DFT results

Q: What does r2SCAN+rVV10 give for Br$_4$HgTc in P$\bar{1}$?
A: The calculated monolayer band gap is 0.95 eV, the calculated minimum direct band gap of the monolayer is 1.37 eV and the calculated monolayer band gap with spin-orbit coupling is 0.96 eV.

Task: estimate the r2SCAN+rVV10 result for F$_2$I$_2$O$_6$Sn in P2$_1$.
Answer: calculated monolayer band gap 4.17 eV, calculated minimum direct band gap of the monolayer 4.20 eV and calculated monolayer band gap with spin-orbit coupling 4.13 eV

Task: estimate the HSE result for Br$_2$Eu$_2$Te in R$\bar{3}$m.
Answer: calculated monolayer band gap 2.19 eV

Task: estimate the r2SCAN+rVV10 result for BrCl$_7$Sc$_3$ in Cm.
Answer: calculated monolayer band gap 0.00 eV and calculated monolayer band gap in one spin channel 3.99 eV

Q: What does HSE give for Br$_2$O$_2$Pb$_2$Zn in C2/m?
A: The calculated monolayer band gap is 3.94 eV.

Task: estimate the HSE result for F$_6$InIr in C2/m.
Answer: calculated monolayer band gap 3.73 eV

Task: estimate the HSE result for ReTcS4 in P-1.
Answer: calculated monolayer band gap 1.91 eV